Hg3AsSe4Br [P63mc] by r2SCAN+rVV10 => electron effective mass 0.23 m_0
Co2 Na1 Se2 [I4/mmm, no. 139] by DFT-PBEsol => net spin moment 0.37 μB per atom
Cd2 Mg3 S6 Zn1 [P3m1, no. 156], neutral H_{i} defect, 48-atom cell by DFT-r2SCAN => maximum change in position of a host atom 0.805 Å
Ca1 Cu4 P2 [Cmmm, no. 65] by DFT (LDA) (remark: doubtful: it includes the strain energy of another functional's geometry) => heat of formation -0.45 eV per atom
C14H18CuIN4S2 [C2/c, no. 15] by r2SCAN+rVV10 => heat of formation -0.08 eV per atom
K2Cu2MgCl6 [C2/m] by r2SCAN+rVV10 => theoretical minimum direct band gap 2.39 eV
CaTiSiO5 [C2/c], N on O's site, site 8f at 0.1 0.21 0.62 by DD-RSH-CAM (remark: further charges may be stable) => triple donor level (3+/2+) above E_v 1.82 eV, triple donor level (3+/2+) below E_c 4.53 eV, transition level (2+/1-) above E_v 3.10 eV, transition level (2+/1-) below E_c 3.25 eV
La8 Pt1 Sn2 [C2/m, no. 12] by DFT-r2SCAN => V_zz at the Sn nucleus 7.23 ×10²¹ V/m², η_Q(Sn) 0.59
Nb2NiIr5 [Amm2] by DFT-r2SCAN => average Bader charge of Nb 1.61 e, average Bader charge of Ni -0.02 e, average Bader charge of Ir -0.64 e
Pt1 Te1 [Cmcm, no. 63] by DFT-r2SCAN => V_zz at the Te nucleus 14.7 ×10²¹ V/m², η_Q(Te) 0.27
Ag2CrO4 [Pnma] by r2SCAN+rVV10 => heat of formation -1.19 eV per atom; vs observed: formation enthalpy = -712.1 kJ/mol (298 K)
Cs2 F4 Sr1 [I4/mmm, no. 139], at 4 GPa by MS1 => average volume per atom 22.4 Å³/atom
amorphous AlN, interstitial H, mean over sites, Fermi level at the valence band's top, against H2 molecules by DFT-HSE06 (remark: this method failed its lab check in oxides; a learned potential made the glass; the carrier often lies away from the defect) => defect formation energy (q = 0) 0.39 eV
Cu2HgGeS3Te [Cm], Bi substituting for Te, 1 in 4 by DFT-HSE06 (remark: doubtful: a missing or small moment may come from starting with too little spin, or none) => theoretical energy separation between the highest filled and lowest empty states 0.000 eV
Cu2 S1 Se2 Sn1 [Cmc21, no. 36] by DFT-r2SCAN => centroid of the occupied Se 4p PDOS (E_F = 0) -3.78 eV, S 3p PDOS per atom integrated over occupied states 4.7, centroid of the occupied S 3p PDOS (E_F = 0) -4.89 eV
Cu5 Sn1 [Cmmm, no. 65], at 16 GPa by DFT-PBEsol => theoretical electronic band gap 0.00 eV; vs observed: Cu5 Sn1 (phase not stated) at ambient pressure: band gap = 0 eV (metallic, no gap)
Ca4Ni [Ibam] by DFT-r2SCAN => average Bader charge of Ca 0.78 e, average Bader charge of Ni -3.11 e
a-Al40O60, Pb_{Al} defect, mean over sites by DFT-r2SCAN (remark: the same calculation in HSE06 failed its lab check; a learned potential made the glass) => donor level (1+/0) above E_v 1.28 eV, acceptor level (0/1-) above E_v 1.10 eV, transition level (1+/1-) above E_v 1.19 eV
O4 V1 Zn2 [C2/m, no. 12] by r2SCAN+U => ⟨μ_spin(V)⟩ including induced moments 1 μB
Bi1 Cl6 Pd1 [C2/m, no. 12] by r2SCAN+rVV10 => average volume per atom 29.2 Å³/atom
F5 Ge1 In1 [C2/m, no. 12] by r2SCAN+rVV10 => average Bader charge of In 2.22 e, average Bader charge of Ge 1.60 e, average Bader charge of F -0.76 e
Sc6Zr2O [C2/m], (100) surface, ending in Zr over Sc by DFT-r2SCAN => work function 3.40 eV
Mo2 O8 V1 [P-3m1, no. 164] by HSE12s => net spin moment 0.09 μB per atom
Rb6GeBr8 [R-3] by r2SCAN+rVV10 => average Bader charge of Rb 0.84 e, average Bader charge of Ge 1.01 e, average Bader charge of Br -0.76 e
Ba2 F6 O1 Sn1 [Cc, no. 9] by DFT-r2SCAN => energy above the convex hull 4 meV per atom, cohesive energy 5.05 eV per atom, crystallographic density D_x 5.43 g cm⁻³, DFT+SOC formation energy -3.505 eV per atom
Y2VO4(PO4) [I-4m2] by DFT-r2SCAN => lattice vibrational free energy at 50 K 81 meV per atom, lattice vibrational free energy at 100 K 80 meV per atom, lattice vibrational free energy at 200 K 72 meV per atom, lattice vibrational free energy at 298 K 57 meV per atom, lattice vibrational free energy at 600 K -21 meV per atom, lattice vibrational free energy at 1000 K -178 meV per atom
Cd2 Na1 P3 Zn2 [R-3m, no. 166] by DFT-r2SCAN => Cd 4d PDOS per atom integrated over occupied states 10, centre of gravity of the occupied Cd 4d states with respect to the top of the valence band -9.01 eV, Zn 3d PDOS per atom integrated over occupied states 10, centre of gravity of the occupied Zn 3d states with respect to the top of the valence band -7.66 eV, P 3p PDOS per atom integrated over occupied states 4.7, centre of gravity of the occupied P 3p states with respect to the top of the valence band -2.96 eV
ordered K0.2Na0.8Br [Immm, no. 71] by mBEEF => electron effective mass 0.37 m_0
Al1 Cu2 Ga4 In1 La2 [Pmm2, no. 25], +1.5% biaxial strain in the (100) plane, other dimensions held by vdW-DF-C09 => theoretical electronic band gap 0.00 eV
Ge5 Nb19 [Pmmm, no. 47], (213) surface by DFT-r2SCAN => work function 3.79 eV
LuNiSb (110)/cubic LaAlO3 (110) heterojunction by r2SCAN+rVV10 with HSE06 band edges => ΔE_v (LuNiSb relative to LaAlO3) 4.11 eV, ΔE_c (LuNiSb relative to LaAlO3) -0.41 eV
K2SeBr6 [P4/mnc], Br vacancy, site 8h at 0.21 0.3 0 by r2SCAN+rVV10 with HSE06 band edges => zero-phonon line energy E_ZPL for capture of an electron by the defect with charge +1 1.25 eV, classical electron capture barrier ΔE_b (initial charge +1) 0.00 eV